{"compound": "SrTe₃O₈", "space_group": "P4₂/m, tetragonal", "system": "Cl substitutional on O (Cl_{O}), Wyckoff site 8k, x = 0.19, y = 0.59, z = 0.19", "method": "r²SCAN with HSE06 band edges", "zero phonon line (hole capture at charge -1) [eV]": 2.32, "relaxation energy (hole capture at charge -1) [eV]": 1.06, "mean phonon energy (hole capture at charge -1) [meV]": 53, "lower bound on the Huang Rhys factor (hole capture at charge -1)": 19.9, "classical barrier to nonradiative capture (hole capture at charge -1) [eV]": 0.37, "emission peak if radiative (hole capture at charge -1) [eV]": 1.26}